Calculated properties

According to WC, Sc5Sb4Se (No. 87) has a unit cell volume of 473.9 Å³ and a number of formula units Z of 2. At the hybrid DFT (HSE06) level, Cu3SiS4 (No. 31) shows a unit cell volume of 285.8 Å³, a number of atoms in the cell of 16 and a volume per atom of 17.86 Å³. According to r2SCAN+rVV10, WNbTe4 (No. 8) has a unit cell volume (Z = 2) of 313.4 Å³. According to r2SCAN+rVV10, PNS2 (C2) has a unit cell volume (Z = 4) of 302.6 Å³ and a volume per atom of 18.91 Å³. At the DFT (r2SCAN) level, PbCuAs (No. 131) shows a unit cell volume of 160.0 Å³, a number of formula units Z of 2 and a volume per atom of 26.67 Å³. At the r2SCAN+U level, MnLi3K2O4 (No. 2) shows a unit cell volume of 265.8 Å³ and a number of formula units Z of 2. At the DFT (r2SCAN) level, V2NaK3O7 (No. 12) shows a unit cell volume (26 atoms) of 417.0 Å³. According to r2SCAN+rVV10, Mo4Te5S3 (No. 8) has a unit cell volume of 550.1 Å³ and a number of formula units Z of 2.